GaN–AlGaN (Al content 37.5%) heterointerface on ZnO(10−10) / HSE06 + SOC / conduction-band offset (Al0.375Ga0.625N minus GaN): 0.353 eV / theoretical energy gap of GaN: 3.05 eV / theoretical energy gap of Al0.375Ga0.625N: 3.63 eV
cubic NaSrRhH6 in F-43m / r2SCAN / bulk-to-shear modulus ratio: 1.58 / longitudinal sound velocity vL: 4.55 km s⁻¹ / shear-wave speed cs: 2.67 km s⁻¹ / average sound velocity: 2.96 km s⁻¹ / Debye temp.: 391 K / minimal lattice thermal conductivity (k_min): 1.1 W m-1 K-1
β-Al0.5In0.25Ga1.25O3–β-Ga2O3 heterointerface on β-Al0.5Ga1.5O3(010) / a dielectric-dependent hybrid + SOC / conduction-band offset (β-Ga2O3 minus β-Al0.5In0.25Ga1.25O3): -0.211 eV / theoretical energy gap of β-Al0.5In0.25Ga1.25O3: 5.213 eV / theoretical energy gap of β-Ga2O3: 5.159 eV
monoclinic SrPd2Ga in C2/m / r2SCAN / near-Fermi-level density of states (DOS, window half-width ≈ 0.4 eV): 0.380 states/eV per atom